First-principles data

DFT (PBEsol) run on MgZnAl (No. 189) finished: lowest optical phonon at the zone centre (negative if imaginary) = 114.5 cm⁻¹, resistivity from phonons at 300 K (in the basal plane) = 8.682 μΩ cm, resistivity from phonons at 300 K (along c) = 7.174 μΩ cm, electron-phonon coupling constant λ = 0.362, electrons' mean free path at 300 K = 13.97 nm
DFT (r2SCAN) run on SrHf(BO₃)₂ (No. 148) finished: shear modulus = 50.7 GPa, Young's modulus = 132 GPa, Poisson ratio = 0.30, density = 5.25 g/cm³, hydrostatic bulk modulus = 104 GPa, universal anisotropy index = 2.1
DFT (r2SCAN) run on Cs₂UF₈ (No. 44) finished: field gradient Vzz (Cs) = -10.6 ×10²¹ V/m², field gradient's asymmetry (Cs) = 0.55, quadrupole coupling size (Cs) = 0.877 MHz, highest NQR line (Cs) = 0.182 MHz, field gradient Vzz (U) = 61.0 ×10²¹ V/m², field gradient's asymmetry (U) = 0.03
DFT (r2SCAN) run on TiGe (No. 62) finished: superconducting temperature at other mu star (0.10) = 0.00 K, superconducting temperature at other mu star (0.16) = 0.00 K